DFT results

r2SCAN+rVV10 run on Zr2S2SeTe (P3m1, #156), with the lattice vectors of Pt2S2SeTe finished: softest optical mode frequency at q = 0 (negative if unstable) = 63.63 cm⁻¹
rVV10 run on chlorine azide (N3Cl) (Cmc21, #36), 2 GPa finished: softest optical mode frequency at q = 0 (negative if unstable) = 80.61 cm⁻¹
r2SCAN meta-GGA run on Al6P5As (C222, #21), 3 GPa finished: softest optical mode frequency at q = 0 (negative if unstable) = 117.7 cm⁻¹, κl,avg (300 K) = 52.61 W/(m·K), mean phonon thermal conductivity κph at 300 K, excluding phonon-isotope scattering = 52.61 W/(m·K)
HSE12 run on AlIr2Sr2Si (P4mm, #99) finished: softest optical mode frequency at q = 0 (negative if unstable) = 105.9 cm⁻¹
HISS run on delafossite copper indium oxide (R-3m, #166) finished: softest optical mode frequency at q = 0 (negative if unstable) = 128.6 cm⁻¹
HSE06 hybrid DFT run on Al4PAsSb2 (P-4m2) finished: softest optical mode frequency at q = 0 (negative if unstable) = 65.26 cm⁻¹
PET-OMAD-S+D3(BJ) (machine-learned potential) run on In2PAs (P-4m2, #115) finished: softest optical mode frequency at q = 0 (negative if unstable) = 54.13 cm⁻¹
HSE06 hybrid DFT run on vanadium(IV) oxide(R) finished: softest optical mode frequency at q = 0 (negative if unstable) = -159.6 cm⁻¹
HISS run on γ'-molybdenum monocarbide, 12 GPa finished: softest optical mode frequency at q = 0 (negative if unstable) = 167.4 cm⁻¹
MACE-MPA-0 (machine-learned potential) run on RuSrTeO6 (P312, #149), 10 GPa finished: softest optical mode frequency at q = 0 (negative if unstable) = 117.9 cm⁻¹
PET-OMat-S (machine-learned potential) run on nickel monoboride (NiB) (P63/mmc, #194) finished: softest optical mode frequency at q = 0 (negative if unstable) = 200.7 cm⁻¹
HSE06 hybrid DFT run on Mn2V (I4/mmm, #139) finished: softest optical mode frequency at q = 0 (negative if unstable) = 167.6 cm⁻¹
HSE06 hybrid DFT run on Nb4Ni (Fmmm), at 12 GPa finished: softest optical mode frequency at q = 0 (negative if unstable) = 76.32 cm⁻¹
PET-MAD-S 1.6 (machine-learned potential) run on SnGaAu2Sr (I-4m2, #119) finished: softest optical mode frequency at q = 0 (negative if unstable) = 39.04 cm⁻¹
r2SCAN meta-GGA run on Al2Ag2Mg (C2/m, #12), biaxially strained by +3.6% in the (001) plane finished: softest optical mode frequency at q = 0 (negative if unstable) = 66.33 cm⁻¹
DFT (PBEsol) run on SnPt2Rh (P4/mmm, #123) finished: softest optical mode frequency at q = 0 (negative if unstable) = 100.9 cm⁻¹
HSE06 hybrid DFT run on Zn2Be2STe3 (Pmm2, #25) finished: softest optical mode frequency at q = 0 (negative if unstable) = 50.85 cm⁻¹
rVV10 run on V2TaS6 (R-3, #148) finished: softest optical mode frequency at q = 0 (negative if unstable) = -137.8 cm⁻¹
PET-OMAD-S (machine-learned potential) run on Zn2Cu2La (I4/mmm, #139), biaxially strained by +1% in the (110) plane finished: softest optical mode frequency at q = 0 (negative if unstable) = 87.50 cm⁻¹
DFT (PBEsol) run on Mg2Ca2AsTe2Cl (Imm2, #44) finished: softest optical mode frequency at q = 0 (negative if unstable) = -99.48 cm⁻¹, orientationally averaged electronic relative permittivity εr,∞ = 7.362, zero-frequency electronic refractive index (directional average) = 2.713
PET-MAD-S 1.6 (machine-learned potential) run on SnInAu (P42/mmc, #131) finished: softest optical mode frequency at q = 0 (negative if unstable) = 41.86 cm⁻¹
r2SCAN meta-GGA run on Al2Ga2InP5 (R3m, #160) finished: softest optical mode frequency at q = 0 (negative if unstable) = 50.63 cm⁻¹, κl,avg (300 K) = 35.13 W/(m·K), κL (⊥ c, 300 K) = 43.67 W/(m·K), mean phonon thermal conductivity κph at 300 K, excluding phonon-isotope scattering = 36.00 W/(m·K)
MACE-MPA-0 (machine-learned potential) run on AlCo2FeC (P4/mmm, #123), biaxially strained by +2% in the (100) plane finished: softest optical mode frequency at q = 0 (negative if unstable) = 109.1 cm⁻¹
r2SCAN meta-GGA run on copper(II) metavanadate (CuV2O6) (P-1, #2), -0.5% strain applied along the [001] axis finished: softest optical mode frequency at q = 0 (negative if unstable) = 104.0 cm⁻¹
BLYP run on HfAl2 (P6/mmm) finished: softest optical mode frequency at q = 0 (negative if unstable) = 124.0 cm⁻¹
r2SCAN meta-GGA run on HfSiCSn (P3m1, #156), with the lattice vectors of GeSiCSn finished: softest optical mode frequency at q = 0 (negative if unstable) = 94.58 cm⁻¹
DFT (PBEsol) run on VTa2N3 (Cm, #8) finished: softest optical mode frequency at q = 0 (negative if unstable) = 179.4 cm⁻¹
DFT (PBEsol) run on BaCaCdSe3 (Cmcm) finished: softest optical mode frequency at q = 0 (negative if unstable) = 31.29 cm⁻¹, orientationally averaged electronic relative permittivity εr,∞ = 6.442, zero-frequency electronic refractive index (directional average) = 2.538
DFT (PBEsol) run on BiTaNa2O6 (R3, #146), biaxially strained by +0.8% in the (0001) plane finished: softest optical mode frequency at q = 0 (negative if unstable) = 33.38 cm⁻¹, orientationally averaged electronic relative permittivity εr,∞ = 6.073, zero-frequency electronic refractive index (directional average) = 2.464, ne − no = 0.031
DFT (PBEsol) run on Sc4AsSb2Bi (P2/m, #10), biaxially strained by -2.4% in the (001) plane finished: softest optical mode frequency at q = 0 (negative if unstable) = 62.92 cm⁻¹
DFT (PBEsol) run on ruthenium dinitride (RuN2) (Pnnm, #58), 3 GPa finished: softest optical mode frequency at q = 0 (negative if unstable) = 198.5 cm⁻¹
PET-OMAD-S+D3(BJ) (machine-learned potential) run on Zn4CdSeTe4 (R3m, #160) finished: softest optical mode frequency at q = 0 (negative if unstable) = 24.55 cm⁻¹, κl,avg (300 K) = 3.369 W/(m·K), κL (⊥ c, 300 K) = 3.892 W/(m·K), c-axis κ_lat at 300 K = 2.322 W/(m·K), mean phonon thermal conductivity κph at 300 K, excluding phonon-isotope scattering = 3.436 W/(m·K)